First-principles data

[r2SCAN] BaTb2O4 [Pnma], at 600 K: median speed of heat-carrying phonons along the lowest-κ direction = 2.0 km s⁻¹, median τph (heat carriers, lowest-κ direction) = 11 ps
[r2SCAN with HSE06 band edges] fergusonite LuTaO4 [C2/c], point defect N_O, 8f site, fractional coordinates 0.25, 0.47, 0.22: 0–0 transition energy for electron capture starting from charge state 0 = 3.87 eV, structural relaxation energy after a defect of charge 0 captures an electron = 1.21 eV, average vibrational quantum for electron capture by a centre of charge 0 = 52 meV, lower bound on the HR factor for electron capture at charge 0 = 23.2, PL band maximum ħω_max for radiative capture of a CBM electron in charge state 0 = 2.66 eV
[r2SCAN] La2Pt4Ge3As [P-4m2]: As 4p PDOS at EF (states/eV/As atom) = 0.30
[r2SCAN with spin–orbit coupling] Ag5BiSe4 [Immm], electrons in the conduction band (remark: The undoped crystal's own electrons and holes change the coefficient by 10 μV/K or more up to 10¹⁹ per cm³ at 300 K, up to 10²⁰ at 600 K and up to 10²⁰ at 900 K, and the second set's often at heavier doping and lower temperature too. Those values hang on the gap, and on giving electrons and holes the same relaxation time. r2SCAN usually makes a gap too narrow. HSE06 gives these bands a gap of 0.43 eV): thermoelectric power (TEP) at 300 K with doping of 1e+18 per cubic centimetre = -36 uV/K, thermoelectric power (TEP) at 300 K with doping of 1e+19 per cubic centimetre = -156 uV/K, thermoelectric power (TEP) at 300 K with doping of 1e+20 per cubic centimetre = -87 uV/K, thermoelectric power (TEP) at 300 K with doping of 1e+21 per cubic centimetre = -41 uV/K
[r2SCAN with HSE06 band edges] Li2O2 [C2/m], point defect Cl_O: N_unpaired (q = +1) = 0.00, N_unpaired (q = 0) = 1, N_unpaired (q = -1) = 0.00
[r2SCAN] Zr6Zn5Ga [Immm]: CIELAB lightness = 80, color coordinate a* = -2, b* value = 4, colour coordinate C* (CIELAB) = 4
[r2SCAN+rVV10] melt-quenched amorphous Hf0.48Sr0.22Al0.2Ba0.1O1.58 (remark: a learned potential made the glass): high-frequency dielectric constant = 3.55, static dielectric constant = 15.0
[r2SCAN+rVV10] C6H4O2NCl [P-1]: average QTAIM atomic volume of C = 8.8 Å³, average QTAIM atomic volume of H = 4.6 Å³, average QTAIM atomic volume of O = 16.6 Å³, average QTAIM atomic volume of N = 15.0 Å³, average QTAIM atomic volume of Cl = 29.3 Å³
[LDA] HfAu2 [I4/mmm]: formation energy per atom = -0.7 eV atom⁻¹
[r2SCAN] CaPt2Al9 [I41/amd]: total DOS at the Fermi energy calculated with SOC = 0.30 per eV per atom, cohesive energy per atom with spin-orbit coupling (SOC) = 4.26 eV atom⁻¹
[r2SCAN+rVV10] Au4Sn2Bi3 [C2/m]: Au 5d PDOS at EF (states/eV/Au atom) = 0.097, Sn 5s PDOS at EF (states/eV/Sn atom) = 0.075, Sn 5p PDOS at EF (states/eV/Sn atom) = 0.47, Bi 6s PDOS at EF (states/eV/Bi atom) = 0.024, Bi 6p PDOS at EF (states/eV/Bi atom) = 0.65
[r2SCAN] ZrTi12Sn3 [Pmmm]: formation energy per atom = -0.2 eV atom⁻¹
[r2SCAN+rVV10] LaScSb [I4/mmm], (101) surface, ending in half a plane of La over Sc: E_vac − EF = 3.0 eV
[r2SCAN with HSE06 band edges] MgZnS2 [Pmc21], point defect Li_Mg: acceptor ionization energy (−1/0) = 0.80 eV, E_CBM - E(−1/0) = 3.08 eV
[r2SCAN] Hf4C2AsP [P-6m2]: interband imaginary permittivity ε″ at 0.5 eV = 17, interband imaginary permittivity ε″ at 0.75 eV = 6.8, interband imaginary permittivity ε″ at 1 eV = 5.3, interband imaginary permittivity ε″ at 1.25 eV = 7.2, interband imaginary permittivity ε″ at 1.5 eV = 11, interband imaginary permittivity ε″ at 2 eV = 13
[a learned potential] amorphous Si73Al21La6 oxynitride with 35% N: density = 2.989 g cm⁻³, atomic number density ρ0 = 79.195 atoms/nm³, mean coordination of the cations = 4.235
[r2SCAN+rVV10] Rb2SnTe2S [P-1], 119Sn Mössbauer spectrum: Sn Mössbauer shift δ (w.r.t. CaSnO3 or SnO2) = 1.58 mm/s, quadrupole splitting ΔEQ of Sn = 1.06 mm/s, electric field gradient Vzz at Sn = -11.2 ×10²¹ V/m², η of the EFG at Sn = 0.97
[r2SCAN] Zr2Cu [I4/mmm]: average linear thermal expansion coefficient at 300 K = 8.8 ppm/K, mean CLTE, 300 K to 1000 K = 9.1 ppm/K, αL (full QHA, 300 K) = 9.1 ppm/K, electronic component αe of the coefficient of thermal expansion = 0.1 ppm/K, average Gruneisen parameter at 300 K = 1.42, thermal pressure coefficient γV at 300 K = 3.0 MPa/K
[r2SCAN] Ta3V8Al [P3m1]: CIELAB lightness = 81, color coordinate a* = 0.00, b* value = 0.00, colour coordinate C* (CIELAB) = 0.00
[r2SCAN] Sc4SbS4 [I4/m]: ab-plane electron-phonon resistivity at 300 K = 57.11 μΩ-cm, ρph(300 K) along c = 33.69 μΩ-cm, electron-phonon interaction constant lambda = 0.267, mean free path le of conduction electrons at 300 K = 7.223 nm
[r2SCAN with HSE06 band edges] rutile (TiO2), point defect Li_i (remark: further charges may be stable): donor ionization energy (0/+1) = 0.10 eV
[r2SCAN+rVV10] CaYGaGeO6 (0 1 1) surface [Pm]: γ_surf = 1.8 J/m2
[PBEsol] KSrTi2O6 [P4/mmm]: lowest zone-centre optic mode frequency (negative when imaginary) = 52.78 cm^-1, ab-plane electron-phonon resistivity at 300 K = 55.93 μΩ-cm, ρph(300 K) along c = 52.96 μΩ-cm, electron-phonon interaction constant lambda = 0.230, mean free path le of conduction electrons at 300 K = 4.277 nm
[r2SCAN] MnPd3O6 [Cmmm]: magnetization M = 0.4 Bohr magnetons per atom